{"formula": "In7GaAl8As16", "sg": "P-4", "xc": "r2SCAN", "conventional cell volume (32 atoms) [Å³]": 802.2}
{"formula": "K3ErSi2O7", "sg": "P63/mcm", "xc": "r2SCAN", "volume of the conventional unit cell (78 atoms) [Å³]": 1189, "volume per atom [Å³]": 15.24}
{"formula": "K3Mo4O13", "sg": "I4/mmm", "xc": "r2SCAN", "unit cell volume (40 atoms) [Å³]": 516.4}
{"formula": "Zr2S3Se", "sg": "P3m1", "xc": "MACE-MPA-0+D3(BJ) (machine-learned potential)", "unit-cell volume [Å³]": 138.1, "number of formula units Z": 1, "volume per atom [Å³]": 23.02}
{"formula": "Y5Al", "sg": "P4/mmm", "xc": "r2SCAN", "volume of the unit cell (Z = 1) [Å³]": 181.8}
{"formula": "MoW2Re", "sg": "Ama2", "xc": "PBE", "unit cell volume (16 atoms) [Å³]": 254.3}
{"formula": "indium antimonide", "xc": "LDA", "unit cell volume (Z = 4) [Å³]": 265.3}
{"formula": "NiCuSn2", "sg": "Pmma", "xc": "PBE", "cell volume V (8 atoms) [Å³]": 150.3, "volume per atom [Å³]": 18.79}
{"formula": "Ti2TaSiGe5", "sg": "C2", "xc": "HSE03", "volume of the unit cell (18 atoms) [Å³]": 278.3}
{"formula": "Zr2WTaSi4", "sg": "Pm", "xc": "r2SCAN", "cell volume (8 atoms) [Å³]": 128.7}
{"formula": "Gd2YMn4Sn4", "sg": "Immm", "xc": "PBEsol", "remark": "not the ground state", "unit cell volume (Z = 2) [Å³]": 459.5, "volume per atom [Å³]": 20.88}
{"formula": "Sn3Si", "sg": "P-4m2", "xc": "PET-MAD-S 1.6 (machine-learned potential)", "cell volume [Å³]": 124.9, "number of formula units Z": 1}
{"formula": "InVF3", "sg": "C2/m", "xc": "r2SCAN+U", "conventional cell volume [Å³]": 382.0, "number of atoms in the cell": 20, "volume per atom [Å³]": 19.10}
{"formula": "YPtGa4", "sg": "Cmcm", "xc": "PET-MAD-S 1.6 (machine-learned potential)", "unit cell volume [Å³]": 435.5, "number of atoms in the cell": 24}
{"formula": "CdF2", "sg": "Pnnm", "xc": "rev-vdW-DF2", "remark": "doubtful", "volume of the unit cell [Å³]": 93.17, "number of atoms in the cell": 6, "volume per atom [Å³]": 15.53}
{"formula": "Nb4C2SiGe", "sg": "P-6m2", "xc": "r2SCAN+D3(BJ)", "unit cell volume [Å³]": 111.6, "number of formula units Z": 1}